Computed values

* CsO₉P₃Zn (space group R3): r²SCAN hole effective mass in the ab plane 5.8 m0, effective mass of holes in the c direction 12 m0
* K2CoS2 (space group Ibam): r2SCAN+rVV10 effective mass of holes in the c direction 1.3 m0, effective hole mass parallel to a 40 m0
* B₂Ba₂CaO₆ (space group C2/m): r²SCAN hole effective mass along the b axis 1.7 m0, valence-band hole effective mass at an angle of 3° to a 3.8 m0, hole effective mass at 3 degrees from the direction perpendicular to the ab plane 30 m0
* Cl₃FK₂Pt (space group Amm2): r2SCAN+rVV10 effective hole mass parallel to a 0.54 m0
* HgPbRb₂ (space group Cmcm): r²SCAN effective hole mass parallel to a 0.55 m0, effective mass of holes in the c direction 1.0 m0, hole effective mass along the b axis 2.8 m0
* thortveitite-type As₂Co₂O₇: r2SCAN+U hole effective mass at 2 degrees from the direction perpendicular to the ab plane 6.4 m0, valence-band hole effective mass at an angle of 2° to a 17 m0, hole effective mass along the b axis 18 m0
* BrClCr₂S₂ (space group Pmm2): r2SCAN+rVV10 hole effective mass along the b axis 0.45 m0, effective hole mass parallel to a 2.3 m0, effective mass of holes in the c direction 2.6 m0
* NaHf2N3 (space group Cmcm): r²SCAN effective mass of holes in the c direction 0.21 m0, hole effective mass along the b axis 0.27 m0, effective hole mass parallel to a 27 m0
* Rb5UTe5 (space group C2/m): r2SCAN+rVV10 hole effective mass along the b axis 5.3 m0, valence-band hole effective mass at an angle of 17° to the reciprocal axis a* 7.8 m0, mh* (17° from c) 9.7 m0
* C₁₆H₁₇N₅O₂ (space group Cc): r2SCAN+rVV10 effective hole mass parallel to a 10 m0, hole effective mass along the b axis 16 m0
* Rb5Br2Cl3 (space group C2/m): r2SCAN+rVV10 hole effective mass along the b axis 1.5 m0, effective hole mass parallel to a 6.5 m0, effective hole mass along the ab-plane normal 23 m0
* Ag₂F₇Pb₂Rb (space group Immm): r²SCAN effective hole mass parallel to a 0.89 m0, hole effective mass along the b axis 1.2 m0